Simulation summary

| compound | space group | case | method | remark | result |
|---|---|---|---|---|---|
| antiperovskite Ca3SnO | - | hole carriers | HSE06 + spin-orbit coupling | - | maximum PF/τ at 300 K 3.4 ×10¹⁰ W/(m K² s); maximum PF/τ at 600 K 14 ×10¹⁰ W/(m K² s); maximum PF/τ at 900 K 30 ×10¹⁰ W/(m K² s) |
| Ca3SiO5 | P63mc, No. 186 | hole carriers | HSE06 + spin-orbit coupling | - | maximum PF/τ at 300 K 21 ×10¹⁰ W/(m K² s); maximum PF/τ at 600 K 29 ×10¹⁰ W/(m K² s); maximum PF/τ at 900 K 34 ×10¹⁰ W/(m K² s) |
| Ag2In2TeS3 | C2, No. 5 | hole carriers | r2SCAN + spin-orbit coupling | The undoped crystal's own electrons and holes change the coefficient by 10 μV/K or more up to 10¹⁹ per cm³ at 900 K, and the second set's often at heavier doping and lower temperature too. Those values hang on the gap, and on giving electrons and holes the same relaxation time. r2SCAN usually makes a gap too narrow. HSE06 gives these bands a gap of 1.29 eV | peak τ-scaled power factor σS²/τ at 300 K under the constraint abs(S) ≥ 100 μV K⁻¹ 8.2 ×10¹⁰ W/(m K² s) |
| BaSrBiSbO6 | R3, No. 146 | electrons in the conduction band | r2SCAN + spin-orbit coupling | - | peak τ-scaled power factor σS²/τ at 300 K under the constraint abs(S) ≥ 100 μV K⁻¹ 8.7 ×10¹⁰ W/(m K² s) |
| La4Bi2O9 | P1, No. 1 | electrons in the conduction band | r2SCAN + spin-orbit coupling | - | maximum PF/τ at 300 K 4.9 ×10¹⁰ W/(m K² s); maximum PF/τ at 600 K 9.5 ×10¹⁰ W/(m K² s); maximum PF/τ at 900 K 12 ×10¹⁰ W/(m K² s) |
| K2AgBi | Cmcm, No. 63 | hole carriers | HSE06 + spin-orbit coupling | - | maximum PF/τ at 300 K 20 ×10¹⁰ W/(m K² s); maximum PF/τ at 600 K 36 ×10¹⁰ W/(m K² s); maximum PF/τ at 900 K 45 ×10¹⁰ W/(m K² s) |
| BiScTeO6 | P-31c, No. 163 | electrons in the conduction band | HSE06 + spin-orbit coupling | - | peak τ-scaled power factor σS²/τ at 300 K under the constraint abs(S) ≥ 100 μV K⁻¹ 5.1 ×10¹⁰ W/(m K² s) |
| Sn2O3 | R-3 | electrons | r2SCAN + spin-orbit coupling | - | maximum PF/τ at 300 K 36 ×10¹⁰ W/(m K² s); maximum PF/τ at 600 K 67 ×10¹⁰ W/(m K² s); maximum PF/τ at 900 K 83 ×10¹⁰ W/(m K² s) |
| BaAg2GeTe3S | P1, No. 1 | electrons in the conduction band | r2SCAN + spin-orbit coupling | The undoped crystal's own electrons and holes change the coefficient by 10 μV/K or more up to 10¹⁹ per cm³ at 600 K and up to 10¹⁹ at 900 K, and the second set's often at heavier doping and lower temperature too. Those values hang on the gap, and on giving electrons and holes the same relaxation time. r2SCAN usually makes a gap too narrow. HSE06 gives these bands a gap of 0.65 eV | maximum PF/τ at 300 K 4.4 ×10¹⁰ W/(m K² s); maximum PF/τ at 600 K 11 ×10¹⁰ W/(m K² s); maximum PF/τ at 900 K 18 ×10¹⁰ W/(m K² s) |
| Ba5Zn2(BO3)4F2 | C2/c, No. 15 | hole carriers | HSE06 + spin-orbit coupling | The holes are so heavy that they may hop rather than move in bands, which the calculation assumes | maximum PF/τ at 300 K 1.5 ×10¹⁰ W/(m K² s); maximum PF/τ at 600 K 1.4 ×10¹⁰ W/(m K² s); maximum PF/τ at 900 K 2.1 ×10¹⁰ W/(m K² s) |
| Ag2Sc2TiS6 | P-31m, No. 162 | electrons in the conduction band | r2SCAN + spin-orbit coupling | The undoped crystal's own electrons and holes change the coefficient by 10 μV/K or more up to 10¹⁸ per cm³ at 600 K and up to 10¹⁹ at 900 K, and the second set's often at heavier doping and lower temperature too. Those values, of which some even have their sign reversed, hang on the gap, and on giving electrons and holes the same relaxation time. r2SCAN usually makes a gap too narrow. HSE06 gives these bands a gap of 1.23 eV | maximum PF/τ at 300 K 12 ×10¹⁰ W/(m K² s); maximum PF/τ at 600 K 27 ×10¹⁰ W/(m K² s); maximum PF/τ at 900 K 38 ×10¹⁰ W/(m K² s) |
| BaSr2CaSb2O | I4mm, No. 107 | electrons in the conduction band | r2SCAN + spin-orbit coupling | - | maximum PF/τ at 300 K 2.7 ×10¹⁰ W/(m K² s); maximum PF/τ at 600 K 7.2 ×10¹⁰ W/(m K² s); maximum PF/τ at 900 K 12 ×10¹⁰ W/(m K² s) |